{"compound": "Sr2ZrPd3Sb4", "space_group": "P-4m2", "method": "HSE06", "unit cell volume (10 atoms) [Å³]": 244.5, "volume per atom [Å³]": 24.45}
{"compound": "Ca2Au2AsP", "space_group": "P3m1", "method": "vdW-DF-cx", "cell volume V (6 atoms) [Å³]": 127.0}